DFT results

1. Cr2 Fe1 Ir3 (Cmmm): r²SCAN+SOC magneto-crystalline anisotropy energy density K_MCA 3.91 MJ/m³
2. Ag1 As1 O4 Sr1 (Cmcm), strontium on the silver site, in equilibrium with the host's decomposition products: r²SCAN with HSE06 band edges defect formation energy with E_F halfway between the VBM and CBM 0.86 eV
3. gallium phosphide (110) contacted by hafnium disilicide: r²SCAN energy per unit interface area 0.74 J/m2
4. F12 Mn1 Ta2 (P-1): r²SCAN+U+rVV10 and HSE06 ε_s 5.9
5. ordered Hf0.5Zr0.5O2 (Pc), hydrogen interstitial defect complexed with an aluminum atom occupying a zirconium lattice site, ordered alloy: PBE0 pairing energy for (Al_Zr-H_i)^{+} from Al_Zr^{0} + H_i^{+} (energy released on pairing) 0.28 eV, pairing energy for (Al_Zr-H_i)^{0} from Al_Zr^{-} + H_i^{+} (energy released on pairing) 0.81 eV, pairing energy for (Al_Zr-H_i)^{2-} from Al_Zr^{-} + H_i^{-} (energy released on pairing) -0.01 eV
6. Br6 Cs1 Sn1 Y1 (P312): r²SCAN+rVV10 density-of-states mass of conduction electrons 2.6 m_0, effective DOS N_c (T = 300 K) 1.1e+20 cm⁻³, energy difference between the first and second conduction bands 0.15 eV, hole effective mass m_p* 5.8 m_0, density-of-states mass m_d* for holes 6.4 m_0, effective density of states in the valence band at room temperature 4e+20 cm⁻³
7. germanium dioxide (100) [P42/mnm] with a potassium chloride (100) [Fm-3m] overlayer: r²SCAN+rVV10 work of separation W_sep 0.341 J/m2, minimum distance across the interface d_min 2.69 Å, interfacial dipole -0.632 eV
8. Ba1 Cu3 Ni2 (P6/mmm): PET-OMat-S (machine-learned potential) volume 16.1 Å3/atom